Computed values

We ran optB86b-vdW on LiScTaCoCu2Al3 (Pm) and found that its density of states within about 0.2 eV of the Fermi level is 0.726 states/eV per atom.

When Ta2Li (P2_1/m, monoclinic) (at p = 15 GPa) is calculated with PBEsol, the density of states within about 0.2 eV of the Fermi level is 0.815 states/eV per atom.

When a (110)-oriented slab of Sc2ZrZn (thickness t ≈ 9 Å (ordered-cell indices), Al substitution at the outermost Sc sites) is calculated with mTASK (remark: doubtful), the density of states within about 0.2 eV of the Fermi level is 0.497 states/eV per atom.

When MgIrGa (I4mm) is calculated with r2SCAN, the density of states within about 0.2 eV of the Fermi level is 0.359 states/eV per atom and the mean Fermi velocity is 3.372 10⁵ m/s.

When RhPtZnCd (Pmmm, orthorhombic) (at the lattice parameters of RhPtZnIn) is calculated with HSE06, the density of states within about 0.2 eV of the Fermi level is 0.330 states/eV per atom.

We ran r2SCAN+rVV10 on NaAuTe2 (C2/m, monoclinic) (under biaxial strain of -1% in the (001) plane) and found that its density of states within about 0.2 eV of the Fermi level is 0.161 states/eV per atom and its mean Fermi velocity is 8.102 10⁵ m/s.

When Y2CuAs2 (11-20) (P6_3/mmc, hexagonal) (t_film = 6.1 Å) is calculated with SOGGA, the density of states within about 0.2 eV of the Fermi level is 0.428 states/eV per atom.

When IrRhSn4 (P4/mmm, tetragonal) is calculated with BLYP, the density of states within about 0.2 eV of the Fermi level is 0.468 states/eV per atom.

We ran r2SCAN on Y3PdAg2 (11-20) (P-3m1, trigonal) (t_film = 7.5 Å) and found that its density of states within about 0.2 eV of the Fermi level is 0.846 states/eV per atom.

When Au3Ag (Pmm2) (at 3 GPa) is calculated with r2SCAN-L, the density of states within about 0.2 eV of the Fermi level is 0.318 states/eV per atom and the mean Fermi velocity is 10.93 10⁵ m/s.

When Sc3CoAu2 (P4/mmm, tetragonal) is calculated with vdW-DF-C09, the density of states within about 0.2 eV of the Fermi level is 0.746 states/eV per atom, the spin polarisation near the Fermi level is 2.45 % and the largest spin moment on one atom is 0.564 μB.

We ran r2SCAN on YCo4Sn2Ge4 (100) (I-42m, tetragonal) (t_film = 9.8 Å) and found that its density of states within about 0.2 eV of the Fermi level is 0.550 states/eV per atom.

When TaCoGe (P4/nmm, tetragonal) (ε_[001] = +1.5%, uniaxial) is calculated with PBEsol, the density of states within about 0.2 eV of the Fermi level is 0.439 states/eV per atom, the energy relative to the unstrained cell is 2.830 meV/atom and the uniaxial stress, positive in tension is 4.473 GPa.

When CoNiAgIr (Pmm2, orthorhombic) (ε_[010] = +0.5%, uniaxial) is calculated with PBEsol, the density of states within about 0.2 eV of the Fermi level is 1.380 states/eV per atom, the mean Fermi velocity is 2.097 10⁵ m/s, the spin polarisation near the Fermi level is -39.01 %, the largest spin moment on one atom is 1.661 μB, the energy relative to the unstrained cell is 0.211 meV/atom and the uniaxial stress, positive in tension is 1.344 GPa.

We ran r2SCAN on Si3Sb4 (P-43m, cubic) and found that its density of states within about 0.2 eV of the Fermi level is 0.098 states/eV per atom, its shear modulus (Hill average) is 27.09 GPa, its Young's modulus (Hill average) is 68.24 GPa, its elastic constant C11 is 76.94 GPa, its elastic constant C12 is 32.41 GPa and its elastic constant C44 is 30.89 GPa.

We ran MS1 on Mn2BiSb3 (Fmm2) and found that its density of states within about 0.2 eV of the Fermi level is 0.528 states/eV per atom, its spin polarisation near the Fermi level is -24.36 % and its largest spin moment on one atom is 3.691 μB.

When Zr3RuCd2 (P4/mmm, tetragonal) (at the lattice parameters of Ti3RuCd2) is calculated with HSE06, the density of states within about 0.2 eV of the Fermi level is 0.462 states/eV per atom.

We ran mBEEF on Hf2Mn3Ga (R-3m, rhombohedral) (under biaxial strain of -0.5% in the (0001) plane) and found that its density of states within about 0.2 eV of the Fermi level is 0.804 states/eV per atom, its energy relative to the unstrained cell is 1.152 meV/atom and its mean in-plane stress, positive in tension is -2.114 GPa.

When VAg2 (Cmcm, orthorhombic) is calculated with PBEsol (remark: not the ground state), the density of states within about 0.2 eV of the Fermi level is 1.005 states/eV per atom, the spin polarisation near the Fermi level is 50.88 %, the shear modulus (Hill average) is 41.08 GPa, the Young's modulus (Hill average) is 111.5 GPa, the largest spin moment on one atom is 1.573 μB and the Poisson's ratio (Hill average) is 0.357.

When PtTe (R-3m) (-0.8% biaxial strain in the (0001) plane) is calculated with r2SCAN+rVV10, the density of states within about 0.2 eV of the Fermi level is 0.438 states/eV per atom and the mean Fermi velocity is 8.349 10⁵ m/s.

When Ti2CoNi2Si4 (P-3m1, trigonal) is calculated with r2SCAN+rVV10, the density of states within about 0.2 eV of the Fermi level is 0.642 states/eV per atom.

When Ta2WB2 (100) (P4/mbm, tetragonal) (t_film = 9.1 Å) is calculated with HSE06, the density of states within about 0.2 eV of the Fermi level is 0.340 states/eV per atom.

We ran PBEsol on NbMoSi4 (C2/m, monoclinic) (at p = 6 GPa) and found that its density of states within about 0.2 eV of the Fermi level is 0.272 states/eV per atom.

We ran TM on In2AlAs3 (I4/mmm, tetragonal) and found that its density of states within about 0.2 eV of the Fermi level is 0.492 states/eV per atom.